## platinum tin vanadium selenide (Pt$_2$SnVSe$_6$) [Pnnm]
r2SCAN+rVV10 results
remark: the magnetic order is undecided
total magnetic moment: 0.71 μB/formula unit

## 1T-vanadium(IV) selenide [P$\bar{3}$m1]
HSE06+D3(BJ) results
net moment per formula unit: 1.09 μB

## FeCoNi$_4$ intermetallic [Pmm2]
DFT-HSE06 results
remark: another spin order may be lower
total magnetic moment: 8.15 μB per formula unit

## cobalt nickel palladium nitride (Co$_2$NiPdN) [P4/mmm]
DFT-r2SCAN results
magnetic moment: 4.60 μB/formula unit

## Ag1 B1 Se4 Tl2 [Pc]
DFT-PBEsol results
net moment per formula unit: 0.00 μB

## L12 CrPt$_3$
LAK results
total magnetic moment per formula unit: 3.36 μ_B

## Mn3FeNi2Ge2 [Fmmm]
DFT-r2SCAN results
remark: another spin order may be lower
magnetic moment: 12.03 μB/formula unit

## Ca2RuBiO6 [C2/m]
MS-PBEl results
remark: another spin order may be lower
magnetic moment per formula unit: 2.99 μB

## Co$_3$Rh$_2$Pd$_4$ intermetallic [C2/m]
DFT-r2SCAN results
magnetic moment: 9.94 μB per formula unit

## NiAs-type niobium(II) sulfide
DFT-r2SCAN results
net magnetic moment: 0.00 μB/formula unit

## Cu2 Ge1 Hg1 S3 Se1 [Cm]
DFT-r2SCAN results
total spin moment: 0.00 μB per formula unit

## NbCrSi [P-62m]
DFT-r2SCAN results
magnetic moment per formula unit: 2.2 μB